crystal	symmetry	case	method	remark	result
C8H4ClNO2	Pna21	-	r2SCAN+rVV10	-	mean atomic volume 10.6 A^3/atom
scandium aluminate	#161	-	PET-OMAD-S (machine-learned potential)	without LO-TO splitting	ω_max(Γ) 693 1/cm
copper(I) thiocyanate	#186	native sulfur interstitial	r2SCAN with HSE06 band edges	-	spectral width of the emission at room temperature (h⁺ capture, initial q = -1) 0.49 eV
ZrOsAs	P-62m	-	DFT (r2SCAN)	-	reflectivity at 450 nm 52 %; reflectivity at 550 nm 51 %; reflectivity at 633 nm 51 %; reflectivity at 650 nm 51 %
Ta2V3B6	Cmmm	-	DFT (r2SCAN)	-	density of electronic states at ε_F 0.33 per eV per atom
GeMgNi2	#63	-	DFT (r2SCAN)	-	3d-projected electron count per Ni site in the occupied bands 9.0; occupied Ni 3d band centre relative to E_F -1.98 eV; 4s-projected electron count per Ge site in the occupied bands 1.6; occupied Ge 4s band centre relative to E_F -9.48 eV; 4p-projected electron count per Ge site in the occupied bands 3.3; occupied Ge 4p band centre relative to E_F -4.23 eV
ordered MgSn0.5Si0.5N2	#82	-4.5% biaxial strain in the (001) plane, other dimensions held	DFT (PBEsol)	without LO-TO splitting	ω_max(Γ) 843 1/cm
AgBi2Ni	#164	-	DFT (PBEsol)	-	mean atomic volume 21.9 A^3/atom
technetium tetrachloride	#61	at 300 K	r2SCAN+rVV10	-	median mean free path (MFP) of heat-conducting phonons 12 nm; median speed of heat-carrying phonons 1.5 km s⁻¹; τ_median of heat-conducting phonons 8.5 ps
F7MnYb	#4	-	r2SCAN+U	-	calculated direct band gap 1.13 eV; calculated band gap in the presence of spin-orbit coupling 0.81 eV
La2Mn3O14Sb3	#12	-	r2SCAN+U	-	asymptotic Curie temperature -15 K
GaLiNiZr	#216	-	DFT (r2SCAN)	-	4p-projected electron count per Ga site in the occupied bands 2.9; occupied Ga 4p band center relative to the valence band maximum -1.95 eV
LiGeNbO5	Pnma	electrons	HSE06+SOC	-	thermopower at room temperature for a doping level of 1e+18 cm⁻³ -682 μV/K; thermopower at room temperature for a doping level of 1e+19 cm⁻³ -484 μV/K; thermopower at room temperature for a doping level of 1e+20 cm⁻³ -285 μV/K; thermopower at room temperature for a doping level of 1e+21 cm⁻³ -92 μV/K
Sr3CoO5	I4/mcm	-	hybrid DFT (HSE06)	-	calculated band-gap energy 2.06 eV
(10-11)-oriented GaInO3 surface	#148	O-terminated, with Ga beneath	DFT (r2SCAN)	-	calculated forbidden gap width at the crystal surface 1.80 eV
C18H20N8NiO2	#2	-	r2SCAN+rVV10	-	EFG V_zz (Ni) -6.32 ×10²¹ V/m²; Ni quadrupolar asymmetry parameter η_Q 0.07; absolute value of eQV_zz/h at the nickel nucleus 24.8 MHz; highest ν_NQR(Ni) 12.4 MHz; EFG V_zz (O) -16.5 ×10²¹ V/m²; O quadrupolar asymmetry parameter η_Q 0.93
Mn2NbS6	C2/m	-	r2SCAN+rVV10	-	single-crystal elastic constant C46 21.6 GPa
CaF5Hg	#15	-	DFT (r2SCAN)	-	convex hull distance ΔE_hull 84 meV/atom; cohesive energy 3.45 eV atom⁻¹; ρ 4.65 g/cm³; SOC-corrected formation energy -2.469 eV atom⁻¹
Er3S6Sm	#11	-	DFT (r2SCAN)	-	5d-projected electron count per Sm site in the occupied bands 1.8; 5d-projected electron count per Er site in the occupied bands 1.8; 3p-projected electron count per S site in the occupied bands 4.7; occupied S 3p band center relative to the valence band maximum -2.25 eV
lanthanum scandate	#11	-	DFT (PBEsol)	-	conduction-band effective mass 0.74 m_e
Cd4MnSeS4	I-4	-	r2SCAN+rVV10 shifted to the HSE06 gap	-	ordinary refractive index at 589 nm 2.53; refractive index n_c at 589 nm 2.52
gallium monoxide	#187	-	DD-r2SCANH with spin-orbit coupling	-	calculated band-gap energy 2.86 eV
NiRhIO6	P-31c	-	DFT (r2SCAN)	-	largest local spin moment inside an integration sphere 1.67 μB; splitting between spin-up and spin-down bands averaged over the top 1 eV of filled states 0.013 eV; avg. spin splitting (CBM to CBM + 1 eV) 0.024 eV; energy of the lowest competing magnetic order relative to the lowest altermagnetic order 5.3 meV per magnetic atom
BaCu4FeLa4O13	#83	neutral oxygen monovacancy (next to 1 Cu and 1 Fe), 46-atom cell	hybrid DFT (HSE06)	doubtful	total spin moment per cell 10 μB; maximum spin magnetic moment on a single atom 4.139 μB
Ca2SiSe4	Pnma	-	r2SCAN+rVV10	-	electron density-of-states effective mass 1.7 m_e; 300 K effective density of conduction-band states N_C 5.6e+19 cm^-3; energy distance from the lowest conduction band to the next 0.00 eV; effective mass of holes 1.5 m_e; DOS effective mass m*_DOS (holes) 2.9 m_e; 300 K effective density of valence-band states N_V 1.2e+20 cm^-3
BiCaO3	#14	-	DFT (r2SCAN)	-	distance between the nearest bismuth and oxygen atoms 2.10 Å; distance between the nearest calcium and oxygen atoms 2.33 Å
LaMg2Rh2	I4/mmm	-	DFT (r2SCAN)	-	5d-projected electron count per La site in the occupied bands 2.1; occupied La 5d band centre relative to E_F -2.38 eV; 4f-projected electron count per La site in the occupied bands 0.2; occupied La 4f band centre relative to E_F -1.84 eV; 4d-projected electron count per Rh site in the occupied bands 8.7; occupied Rh 4d band centre relative to E_F -2.10 eV
AlAsSZn	#160	n-type conduction	r2SCAN+SOC	-	thermopower at 600 K for a doping level of 1e+18 cm⁻³ -382 μV/K; thermopower at 600 K for a doping level of 1e+19 cm⁻³ -194 μV/K; thermopower at 600 K for a doping level of 1e+20 cm⁻³ -70 μV/K
Br6CrHo	#5	-	r2SCAN+U+rVV10	-	hole effective mass at 2° from [101] 1.2 m_e; hole mass along the b-axis 3.9 m_e; m*_h (∥ [10−1]) 22 m_e
ScV2Ni9	P4/mmm	-	DFT (r2SCAN)	-	mean atomic volume 11.4 A^3/atom
Ir2La4Pt	#122	-	DFT (r2SCAN)	-	bare intraband plasma frequency ħω_p 1.62 eV; lowest unscreened intraband plasma energy over electric-field directions 1.55 eV; position of the lowest plasmon resonance 11.20 eV; total solar absorptance of an opaque surface 45 %; visible light transmittance of a 10 nm film 31 %; spectral width of the hyperbolic regime 0.00 eV
Rb4WS5	P21/m	-	hybrid DFT (HSE06)	-	calculated direct band gap 1.54 eV; calculated band gap in the presence of spin-orbit coupling 1.40 eV